Computed values

r2SCAN predicts that MgRu4Sn3 intermetallic (I4/mmm, #139) has a mean Mg Bader volume of 5.1 Å3, a mean Ru Bader volume of 18.9 Å3 and a mean Sn Bader volume of 15.6 Å3.